{"formula": "Ga3AuSc3Ge2", "sg": "No. 189", "case": "in the Sc3NiGa3Ge2 lattice", "xc": "HSE12s", "theoretical band gap [eV]": 0.00}
{"formula": "ScBiAg2Se4", "sg": "No. 10", "xc": "r2SCAN", "theoretical band gap [eV]": 0.64}